DFT results

Calculations on O3-ScNaO2 with RPA on RPBE's orbitals, for r2SCAN+rVV10's lowest face yield a surface energy in the random phase approximation of 0.92 J m⁻².